formula  symmetry  theory  result
CuAlZrS4  Imma  r²SCAN  stiffness matrix element C44 45.6 GPa; stiffness matrix element C55 53.3 GPa; stiffness matrix element C66 26.3 GPa
In3Te2Se2  #12  r²SCAN+rVV10  stiffness matrix element C44 19.8 GPa; stiffness matrix element C55 29.7 GPa; stiffness matrix element C66 20.7 GPa; stiffness matrix element C15 -3.2 GPa; stiffness matrix element C25 -2.6 GPa; stiffness matrix element C35 8.0 GPa
PtAuF6  #2  r²SCAN  stiffness matrix element C11 49.8 GPa; stiffness matrix element C12 24.5 GPa; stiffness matrix element C13 28.4 GPa; stiffness matrix element C22 56.4 GPa; stiffness matrix element C23 39.8 GPa; stiffness matrix element C33 65.8 GPa
Mg5PtAu4  #123  r²SCAN  stiffness matrix element C11 111 GPa; stiffness matrix element C12 91.2 GPa; stiffness matrix element C13 94.4 GPa; stiffness matrix element C33 107 GPa; stiffness matrix element C44 61.5 GPa; stiffness matrix element C66 60.1 GPa
C15H11AgCl3N5O3  #2  r²SCAN+rVV10  stiffness matrix element C11 19.6 GPa; stiffness matrix element C12 15.2 GPa; stiffness matrix element C13 21.1 GPa; stiffness matrix element C22 42.8 GPa; stiffness matrix element C23 20.4 GPa; stiffness matrix element C33 47.8 GPa
Gd2(CN2)NI  #65  r²SCAN  stiffness matrix element C11 127 GPa; stiffness matrix element C12 53.7 GPa; stiffness matrix element C13 48.4 GPa; stiffness matrix element C22 200 GPa; stiffness matrix element C23 54.7 GPa; stiffness matrix element C33 144 GPa
A15 Mo3Ge  -  r²SCAN  stiffness matrix element C11 460 GPa; stiffness matrix element C12 150 GPa; stiffness matrix element C44 111 GPa
Sr7Al13  #164  r²SCAN  stiffness matrix element C11 98.5 GPa; stiffness matrix element C12 22.7 GPa; stiffness matrix element C13 22.5 GPa; stiffness matrix element C33 94.4 GPa; stiffness matrix element C44 35.4 GPa; stiffness matrix element C14 -5.8 GPa
In2SiSe3  #2  r²SCAN+rVV10  stiffness matrix element C24 -3.1 GPa; stiffness matrix element C25 3.7 GPa; stiffness matrix element C26 -3.8 GPa; stiffness matrix element C34 1.3 GPa; stiffness matrix element C35 0.7 GPa; stiffness matrix element C36 1.9 GPa
Y4CuAg3  P4/mmm  r²SCAN  stiffness matrix element C11 110 GPa; stiffness matrix element C12 53.0 GPa; stiffness matrix element C13 54.8 GPa; stiffness matrix element C33 110 GPa; stiffness matrix element C44 34.6 GPa; stiffness matrix element C66 34.5 GPa
Ge3Si13  #1  r²SCAN  stiffness matrix element C11 189 GPa; stiffness matrix element C12 47.8 GPa; stiffness matrix element C13 40.2 GPa; stiffness matrix element C22 184 GPa; stiffness matrix element C23 45.0 GPa; stiffness matrix element C33 192 GPa
InIr4Se8  F-43m  r²SCAN  stiffness matrix element C11 93.6 GPa; stiffness matrix element C12 62.5 GPa; stiffness matrix element C44 28.2 GPa
SrY5S6  #12  r²SCAN  stiffness matrix element C11 153 GPa; stiffness matrix element C12 48.3 GPa; stiffness matrix element C13 69.3 GPa; stiffness matrix element C22 155 GPa; stiffness matrix element C23 71.1 GPa; stiffness matrix element C33 131 GPa
BaSn2O3  #5  r²SCAN  stiffness matrix element C44 8.6 GPa; stiffness matrix element C55 15.2 GPa; stiffness matrix element C66 17.6 GPa; stiffness matrix element C15 -3.8 GPa; stiffness matrix element C25 1.5 GPa; stiffness matrix element C35 -1.4 GPa
Zr10WSb5  I422  r²SCAN  stiffness matrix element C11 222 GPa; stiffness matrix element C12 87.5 GPa; stiffness matrix element C13 67.1 GPa; stiffness matrix element C33 186 GPa; stiffness matrix element C44 40.9 GPa; stiffness matrix element C66 82.9 GPa
Rh3Pd2  #166  r²SCAN  stiffness matrix element C11 402 GPa; stiffness matrix element C12 175 GPa; stiffness matrix element C13 144 GPa; stiffness matrix element C33 403 GPa; stiffness matrix element C44 81.5 GPa; stiffness matrix element C14 -29.1 GPa